First-principles data

We ran r2SCAN+U on GaVO4 [Cmcm, No. 63] and found that its ρ is 4.46 g/cm³ and its E_compound − E_competing phases is -14 meV atom⁻¹.
We ran PBEsol on TiAuZnGa [Pmmm, No. 47] and found that its bulk modulus K is 135 GPa.
We ran optB86b-vdW on Pb on the Co site (Pb_Co) (12-fold site) in Co2Al5 [P63/mmc, No. 194] (1 of 8 replaced) and found that its density of electronic states g(E) within roughly 0.4 eV on either side of the Fermi level is 0.387 states/eV per atom.
When Ag7In2Ga2 [C2/m, No. 12] is calculated with r2SCAN, the C_abs/V of a small sphere in water (400–700 nm) is 12 μm²/μm³ and the C_abs/V of a small sphere in water (700–1350 nm) is 2.5 μm²/μm³.
When NbVNi [Imma, No. 74] is calculated with r2SCAN, the g(EF) is 1.10 per eV per atom.
We ran r2SCAN on CaCuPtSi2 [I-4m2, No. 119] (+1.2% (001) biaxial strain) (remark: without LO-TO splitting) and found that its highest-frequency Γ mode without LO–TO splitting is 395 cm-1.
We ran r2SCAN on V6RhCu [Pm-3, No. 200] and found that its V 3d orbital occupancy per atom is 4.0, its occupied V 3d band center relative to the Fermi level is -1.76 eV, its Rh 4d orbital occupancy per atom is 8.2, its occupied Rh 4d band center relative to the Fermi level is -3.87 eV, its Cu 3d orbital occupancy per atom is 9.6 and its occupied Cu 3d band center relative to the Fermi level is -3.82 eV.
When MgSiP2 [P-4m2, No. 115] is calculated with r2SCAN, the ρ is 2.29 g/cm³ and the atomization energy per atom is 3.72 eV/atom. Experiment gives MgSiP2 (chalcopyrite, I-42d) a density of 2.29 g/cm³ (from lattice constants).
We ran MS2 on Ti2TaCu6 [P6/mmm] and found that its ΔEf is -0.09 eV/atom.
When HfTi2In [Pmmm, No. 47] is calculated with PBEsol, the electron-phonon resistivity at 300 K is 53.7 micro-ohm cm.
We ran r2SCAN+rVV10 on Tl3Co(OH)12 [R-3, No. 148] and found that its V/N is 8.9 Å³/atom.
We ran r2SCAN on LaNi2SnGe [P4/nmm] and found that its plasma energy is 4.18 eV, its r.m.s. Fermi speed is 4.46 ×10⁵ m/s, its figure of merit ρ0λ is 13.2 ×10⁻¹⁶ Ω m², its minimum plasma frequency is 3.29 eV, its largest principal plasma frequency is 4.56 eV and its ρλ along the most favorable axis is 11.1 ×10⁻¹⁶ Ω m².
We ran r2SCAN+rVV10 on ordered GaSe0.5S0.5 [P-3m1, No. 164] (at T = 600 K) and found that its median free path ℓ of the phonons that carry heat is 44 nm, its median group speed of heat-conducting phonon modes is 2.3 km/s and its median heat-carrier lifetime is 16 ps.
We ran r2SCAN on Ag3SiF7 [Cm] and found that its largest component of the Pockels tensor is 4.24 pm/V, its maximum electro-optic figure of merit n³r is 21.8 pm/V and its maximum electro-optic figure of merit n³r/ε (ε along the field) is 1.94 pm/V.
We ran r2SCAN on K3GeF7 [P4/mbm, No. 127] and found that its conduction-band effective mass is 0.67 m_e.
We ran r2SCAN on La2VIr3Ge4 [P-4m2] and found that its modulus of elasticity in shear is 42.0 GPa, its E-modulus is 115 GPa, its Poisson's ratio σ is 0.37, its ρ is 10.4 g/cm³, its bulk modulus is 142 GPa and its universal anisotropy index (5G_V/GR + KV/KR − 6) is 0.46.